{"formula": "Ga₂AlNAs₂", "sg": "I4̄m2, No. 119", "case": "under 2.5 GPa", "xc": "HSE12s", "calculated minimum direct energy gap [eV]": 0.821}
{"formula": "cubic PrN(100) with a monoclinic TaAs₂(201̄) overlayer", "xc": "r2SCAN+rVV10", "closest atomic contact across the interface [angstrom]": 1.83, "interface dipole [eV]": 2.25}
{"formula": "CoScTe", "sg": "F4̄3m, No. 216", "xc": "r2SCAN+rVV10", "density ρ [g/cm^3]": 7.12, "formation energy ΔE_cp relative to the most competing phases [meV atom⁻¹]": 141, "cohesive energy per atom [eV/atom]": 4.67}
{"formula": "BaNbVO₆", "sg": "P3, No. 143", "case": "temperature: 300 K", "xc": "r2SCAN", "phononic part of the thermal conductivity for heat flow along the crystallographic a axis [W/mK]": 3.2, "b-axis lattice thermal conductivity [W/mK]": 3.2, "LTC along the c-axis [W/mK]": 1.8}
{"formula": "LaZnAl3", "sg": "I-4m2", "case": "on the lattice of LaZnGa3", "xc": "HSE06", "DOS near E_F (about ±0.2 eV) [states/eV per atom]": 0.191}
{"formula": "BiScTe3", "sg": "R3m", "xc": "GW (G0W0@r2SCAN)", "calculated E_g [eV]": 1.45}
{"formula": "Ca₅Ag₂Bi", "sg": "I4/mcm, No. 140", "xc": "r2SCAN", "net spin magnetisation including spin-orbit coupling [μB per formula unit]": 0.46}
{"formula": "CoCrP₂(001) slab", "sg": "P2₁/m, No. 11", "case": "5.8 Å slab", "xc": "HSE06", "DOS near E_F (about ±0.2 eV) [states/eV per atom]": 0.147, "spin polarization around the Fermi energy [%]": 55.62, "maximum atom-resolved spin moment [μ_B]": 2.864}
{"formula": "LaCu2AsN", "sg": "Cmcm", "xc": "r2SCAN", "stiffness matrix element C44 [GPa]": 67.5, "stiffness matrix element C55 [GPa]": 70.3, "stiffness matrix element C66 [GPa]": 50.6}
{"formula": "Rh₂CrGe", "sg": "I4/mmm, No. 139", "xc": "r2SCAN", "formation energy per atom [eV/atom]": -0.44}
{"formula": "Zr₂GaSb₃", "sg": "P4̄m2, No. 115", "xc": "r2SCAN", "DOS near E_F (about ±0.2 eV) [states/eV per atom]": 0.334, "direction-averaged ω_p [eV]": 3.871, "intraband plasma energy for polarisation parallel to the basal plane [eV]": 4.579, "c-axis Drude plasma frequency [eV]": 1.738, "directionally averaged resistivity–mean free path product [10⁻¹⁶ Ω m²]": 22.36, "basal-plane ρλ [10⁻¹⁶ Ω m²]": 16.11}
{"formula": "reidite (ZrSiO4)", "sg": "I41/a", "case": "interstitial H", "xc": "HSE06", "E(+1/-1) - E_VBM [eV]": 4.68, "E_CBM - E(+1/-1) [eV]": 1.30}
{"formula": "Li₂DyNpO₆", "sg": "R3̄, No. 148", "xc": "HSE06", "remark": "4f levels left out", "calculated lowest direct bandgap [eV]": 3.15, "calculated band gap including spin-orbit coupling [eV]": 2.79, "calculated min. direct gap (incl. SOC) [eV]": 2.83}
{"formula": "Pb₂AsI(101̄4) slab", "sg": "R3̄m, No. 166", "xc": "r2SCAN+rVV10", "surface formation energy [J/m2]": 0.36}
{"formula": "ZrNi₃Zn₉", "sg": "C2/m, No. 12", "xc": "r2SCAN", "plasma energy [eV]": 3.63, "rms band velocity at the Fermi level [×10⁵ m/s]": 4.34, "interconnect figure of merit ρλ [×10⁻¹⁶ Ω m²]": 17.3, "minimum plasma frequency [eV]": 3.46, "maximum Drude plasma frequency [eV]": 3.95, "figure of merit ρλ along the optimal transport axis [×10⁻¹⁶ Ω m²]": 15.1}
{"formula": "GaGeSe", "sg": "R3̄m, No. 166", "xc": "HSE06+SOC", "thermoelectric power of the undoped crystal at 600 K [uV/K]": -406, "thermoelectric power of the undoped crystal at 900 K [uV/K]": -286}
{"formula": "ScInN₂", "sg": "Pmn2₁, No. 31", "xc": "PBEsol", "m_e* [m0]": 0.34}
{"formula": "MgHBr", "sg": "Pbca, No. 61", "xc": "r2SCAN+rVV10", "mean atomic volume [Å³/atom]": 18.6}
{"formula": "BiScS₃", "sg": "R3c, No. 161", "case": "mobile electrons", "xc": "HSE06+SOC", "thermoelectric power (TEP) at 300 K with doping of 1e+18 per cubic centimetre [uV/K]": -522, "thermoelectric power (TEP) at 300 K with doping of 1e+19 per cubic centimetre [uV/K]": -325, "thermoelectric power (TEP) at 300 K with doping of 1e+20 per cubic centimetre [uV/K]": -135, "thermoelectric power (TEP) at 300 K with doping of 1e+21 per cubic centimetre [uV/K]": -51}
{"formula": "LaPt₂Ga₃", "sg": "Cmcm, No. 63", "xc": "r2SCAN", "interband contribution to ε_2 at 0.5 eV": 39, "interband contribution to ε_2 at 0.75 eV": 30, "interband contribution to ε_2 at 1 eV": 26, "interband contribution to ε_2 at 1.25 eV": 31, "interband contribution to ε_2 at 1.5 eV": 27, "interband contribution to ε_2 at 2 eV": 21}
{"formula": "Ce₂(CN₂)N₂", "sg": "P3̄m1, No. 164", "xc": "r2SCAN", "maximum phonon wavenumber [cm⁻¹]": 2165, "highest longitudinal-optic mode frequency at the Brillouin zone centre [cm⁻¹]": 2165, "phonon band center [cm⁻¹]": 434, "Debye characteristic temperature from the first moment of the phonon spectrum [K]": 833, "widest phononic band gap [cm⁻¹]": 689, "zero-point energy (ZPE) [meV atom⁻¹]": 80.7}
{"formula": "barite-type CsClO₄", "case": "mobile holes (h⁺)", "xc": "HSE06+SOC", "remark": "The holes are so heavy that they may hop rather than move in bands, which the calculation assumes", "maximum S²σ/τ at 300 K [×10¹⁰ W/(m K² s)]": 3.9, "maximum S²σ/τ at 600 K [×10¹⁰ W/(m K² s)]": 3.6, "maximum S²σ/τ at 900 K [×10¹⁰ W/(m K² s)]": 3.1}
{"formula": "Ni₉InGe₂", "sg": "P4/mmm, No. 123", "xc": "r2SCAN", "L* value": 86, "CIELAB a* (+ red, − green)": -2, "CIELAB b*": 8, "CIELAB chroma C*": 9}
{"formula": "IrTe₂ (2L)", "xc": "r2SCAN+rVV10", "remark": "this method failed a lab check: work of separation", "interfacial work of separation [J/m2]": 0.817}